- Al2Cu4Ni (space group R-3m, no. 166): PBEsol+DMFT electronic specific-heat coefficient γ 5.803 mJ/(mol K²)
- Mg2TiRh4In (space group P4/mmm): DFT-r2SCAN E above hull 0.0 meV atom⁻¹, E_coh per atom 4.76 eV atom⁻¹, DOS(EF) 0.24 per eV per atom, γ_bare 4.48 mJ/(mol K²), mass per unit volume 8.61 g/cc